First-principles data

Formula, Symmetry, System, Method, Remark, Result
tetragonal Cu3In3SiSe8, P-4, -, r2SCAN+rVV10, -, electron density of states mass 0.12 m_e; effective density of conduction states at 300 K 1e+18 per cm³; distance to the next conduction band 1.08 eV; hole mass 0.85 m_e; hole density of states mass 1.6 m_e; effective density of valence states at 300 K 5.1e+19 per cm³
monoclinic Li6Ti2O7, C2/c, (100) facet, r²SCAN, -, surface energy 0.89 J/m²
tetragonal PdNiCu4, P4/mmm, -, r²SCAN, doubtful, "resistivity times mean free path, ρλ (along c) 10.20 10⁻¹⁶ Ω m²"
orthorhombic calcium antimonide, Pnma, -, r2SCAN+rVV10, -, elastic constant (C11) 63.0 GPa; elastic constant (C12) 30.5 GPa; elastic constant (C13) 19.7 GPa; elastic constant (C22) 78.1 GPa; elastic constant (C23) 25.0 GPa; elastic constant (C33) 66.3 GPa
tetragonal AlInP2(100) [zincblende (110)]/4H-CdBr2(0001) [4H polytype], -, -, r2SCAN+rVV10 with HSE06 band edges, -, valence offset (film less substrate) 2.18 eV; conduction offset (film less substrate) 0.48 eV
hexagonal Mg3Ir3CuGa2, P-62m, -, r²SCAN, -, resistivity times mean free path along worst axis 15.6 ×10⁻¹⁶ Ω m²
trigonal Ba2CaPo3, P-3m1, -, r2SCAN shifted to the HSE06 gap with spin–orbit coupling, -, refractive index at long wavelengths 2.65; electronic permittivity 7.00; refractive index at 589 nm 3.21; birefringence at long wavelengths 0.015; birefringence at 589 nm 0.047; onset of direct absorption at 1 per μm 1.83 eV
orthorhombic Pt3Cu3Al2, Pmmm, -, GGA-PBEsol, -, volume 13.3 Å³ per atom